Calculated properties

SnSrNa2S4 in #161
functional: r2SCAN
unit cell volume (hexagonal axes, Z = 18): 3542 Å³
volume per atom: 24.60 Å³

Pb4Zn3SnSe4Te4 in C2/m
functional: PBEsol
unit cell volume: 854.8 Å³
number of formula units Z: 2
volume per atom: 26.71 Å³